tetragonal ZnTa₂O₆ (P4₂/mnm, #136), substitutional Ag on the Ta site (Ag_Ta), 1-in-8 replacement / DFT-HSE06 / theoretical widest DOS gap near the Fermi level EF: 2.453 eV / theoretical energy separation between the highest filled and lowest empty states: 1.360 eV; vs experiment: undoped ZnTa2O6 (Pbcn): band gap 4.36 eV